Computed values

Compound & Space group & Method & Mean Bader atomic volume of lanthanum [Å3] & Mean Bader atomic volume of niobium [Å3] & Mean Bader atomic volume of tin [Å3] \\
\hline
LaNbSn$_3$ & #194 & r2SCAN & 24.4 & 18.0 & 29.2 \\